At the DFT-HSE06 level, a nearest-neighbor Ca_Al–Sc_Al pair in AlN shows a transition level above valence band (+1/0) of 0.47 eV, a transition level below conduction band (+1/0) of 5.13 eV, a transition level above valence band (0/-1) of 1.01 eV and a transition level below conduction band (0/-1) of 4.59 eV.

According to DD-RSH-CAM, the W_Zn defect in Zn2WO4 (space group C2/c, monoclinic) has a transition level above valence band (0/-1) of 1.67 eV, a transition level below conduction band (0/-1) of 0.44 eV, a transition level above valence band (-1/-4) of 1.93 eV and a transition level below conduction band (-1/-4) of 0.19 eV.